r2SCAN run on Mn5Pd6Ga (Immm) finished: nearest-neighbour Pd–Ga distance = 2.65 angstrom, nearest-neighbour Mn–Pd distance = 2.67 angstrom
r²SCAN+rVV10 run on CsTlCuCl6 (C2) finished: nearest-neighbour Cu–Cl distance = 2.28 angstrom, nearest-neighbour Tl–Cl distance = 2.51 angstrom, nearest-neighbour Cs–Cl distance = 3.38 angstrom
r2SCAN run on CsBrF4 (Immm) finished: nearest-neighbour Br–F distance = 1.91 angstrom, nearest-neighbour Cs–F distance = 3.00 angstrom
r²SCAN+rVV10 run on Tl4InCl5 (I4) finished: nearest-neighbour In–Cl distance = 2.63 angstrom, nearest-neighbour Tl–Cl distance = 3.10 angstrom
r2SCAN run on TbCu(SO4)(OH)3 (Pnma) finished: nearest-neighbour H–O distance = 0.97 angstrom, nearest-neighbour S–O distance = 1.47 angstrom, nearest-neighbour Cu–O distance = 1.95 angstrom, nearest-neighbour Tb–O distance = 2.31 angstrom
r²SCAN+rVV10 run on SrPdBi2 (Cmcm) finished: nearest-neighbour Pd–Bi distance = 2.68 angstrom, nearest-neighbour Sr–Bi distance = 3.54 angstrom
r2SCAN run on Rh2AuGe (P4/mmm) finished: nearest-neighbour Rh–Ge distance = 2.52 angstrom, nearest-neighbour Rh–Au distance = 2.88 angstrom
r²SCAN+rVV10 run on Li2PbCeBr8 (P-1) finished: nearest-neighbour Li–Br distance = 2.49 angstrom, nearest-neighbour Ce–Br distance = 2.75 angstrom, nearest-neighbour Pb–Br distance = 2.97 angstrom
r2SCAN run on Ba2Mg16Zn (R3m) finished: nearest-neighbour Mg–Zn distance = 2.92 angstrom, Mg–Mg nearest-neighbor distance = 3.01 angstrom, nearest-neighbour Ba–Zn distance = 3.57 angstrom, nearest-neighbour Ba–Mg distance = 3.75 angstrom
r2SCAN run on K2PbBe2F8 (R-3m) finished: nearest-neighbour Be–F distance = 1.54 angstrom, nearest-neighbour Pb–F distance = 2.55 angstrom, nearest-neighbour K–F distance = 2.57 angstrom
r2SCAN run on FeCo3B4 (Pm) finished: B–B nearest-neighbor distance = 1.82 angstrom, nearest-neighbour Co–B distance = 2.07 angstrom, nearest-neighbour Fe–B distance = 2.10 angstrom
r²SCAN+U+rVV10 run on Rb2InTiBr6 (P21/c) finished: nearest-neighbour Ti–Br distance = 2.59 angstrom, nearest-neighbour In–Br distance = 3.13 angstrom, nearest-neighbour Rb–Br distance = 3.39 angstrom